Within r²SCAN, Y5RhSe4 in I4/mmm is found to have a formation energy of -1.77 eV/atom.
K4(O2)F6 in P-1 was studied in r²SCAN, where its mean Bader charge (K) equals 0.89 e, its mean Bader charge (O) equals 0.30 e and its mean Bader charge (F) equals -0.69 e.